Computed values

Task: estimate the r²SCAN+rVV10 result for I4/mcm Ta2B(101) on Pnma ScAlO3(110).
Answer: shortest nearest-neighbour distance across the interface 2.05 angstrom and interface dipole barrier -0.276 eV

Q: What does rVV10 give for C<sub>5</sub>H<sub>4</sub>N<sub>2</sub>O<sub>2</sub> (space group P2<sub>1</sub>/m) (under an applied pressure of 1 GPa) (remark: without LO-TO splitting)?
A: The top zone-centre optical mode is 3192 1/cm.

Q: What does GAM give for Co<sub>6</sub>Hf<sub>7</sub> (space group R-3m)?
A: The DOS within ~0.4 eV of E<sub>F</sub> is 1.122 states/eV per atom.

Task: estimate the r2SCAN meta-GGA result for Ga<sub>2</sub>CoMg (space group I4/mmm).
Answer: magnetic moment 0.00 μB per atom

Q: What does r²SCAN+rVV10 give for rubidium iodide (100) on rubidium auride (100)?
A: The ideal work of separation (W<sub>sep</sub>) is 0.237 J m⁻², the shortest nearest-neighbour distance across the interface is 3.32 angstrom and the interface dipole barrier is -1.16 eV.

Task: estimate the DFT (PBEsol) result for Mn<sub>8</sub>C (space group Fm-3m) (remark: doubtful; without LO-TO splitting).
Answer: top zone-centre optical mode 735 1/cm

Q: What does r2SCAN meta-GGA give for Pt5Cu6Zn (space group Immm)?
A: The number of electrons in occupied 5d states per Pt atom is 9.2, the normalized first moment of the occupied Pt 5d projected density of states about E<sub>F</sub> is -3.11 eV, the number of electrons in occupied 3d states per Cu atom is 9.7, the normalized first moment of the occupied Cu 3d projected density of states about E<sub>F</sub> is -2.47 eV, the number of electrons in occupied 3d states per Zn atom is 10 and the normalized first moment of the occupied Zn 3d projected density of states about E<sub>F</sub> is -7.32 eV.

Q: What does HSE06 hybrid DFT give for Rb2U3NbO12 (space group C2/m)?
A: The maximum absolute local magnetic moment on U (atomic-sphere integration) is 0.86 μ_B.

Task: estimate the r2SCAN meta-GGA result for titanite-type CaSi<sub>2</sub>O<sub>5</sub> (space group C2/c).
Answer: ε(0) 9.8

Q: What does r2SCAN meta-GGA give for Zn<sub>3</sub>AgMg (space group P2<sub>1</sub>/m)?
A: The colour parameter L* is 88, the CIELAB a* is -1, the b* value is -1 and the C*<sub>ab</sub> is 2.

Task: estimate the r²SCAN+rVV10 result for ZrRu(110) on ilmenite-type calcium stannate (10-14) (remark: this method failed a lab check: work of separation).
Answer: ideal work of separation (W<sub>sep</sub>) 2.90 J m⁻²

Task: estimate the r²SCAN+U shifted to the HSE06 gap result for MnSb<sub>2</sub>O<sub>6</sub>Se (space group C2/c).
Answer: lowest photon energy with direct absorption coefficient α<sub>dir</sub> ≥ 1 μm⁻¹ 3.82 eV, computed absorption threshold measured from the band-gap energy 0.61 eV, lowest photon energy with direct absorption coefficient α<sub>dir</sub> ≥ 10 μm⁻¹ 4.16 eV, direct absorption coefficient at 589 nm 0.00 per μm and maximum theoretical PV efficiency for a 0.5-micrometer-thick absorber (direct absorption only) 0.8 %

Q: What does r²SCAN+rVV10 give for barium zirconate (100) on arsenic triselenide (010)?
A: The ideal work of separation (W<sub>sep</sub>) is 0.516 J m⁻², the shortest nearest-neighbour distance across the interface is 2.82 angstrom and the interface dipole barrier is 0.0958 eV.

Task: estimate the r2SCAN meta-GGA result for ScLaAs<sub>2</sub> (space group R-3m).
Answer: mean Bader charge on lanthanum atoms 1.64 e, mean Bader charge on scandium atoms 1.70 e and mean Bader charge on arsenic atoms -1.67 e

Q: What does r2SCAN meta-GGA give for Nb<sub>3</sub>CTe<sub>3</sub> (space group P2<sub>1</sub>/m)?
A: The bare conduction-electron plasma energy E<sub>p</sub> is 2.50 eV, the smallest eigenvalue of the unscreened plasma frequency tensor is 1.75 eV, the lowest-energy plasmon is 19.37 eV, the α<sub>s</sub> (opaque sample) is 50 %, the visible light transmission (VLT) through a 10 nm film is 30 % and the spectral width of the hyperbolic regime is 0.00 eV.

Task: estimate the r2SCAN meta-GGA result for a Si interstitial defect in Co<sub>6</sub>FeMn (space group Amm2).
Answer: change in cell volume induced by one extra silicon atom 17.6 Å³ and difference in total cell magnetic moment (with minus without one interstitial Si atom) -1.5 μ_B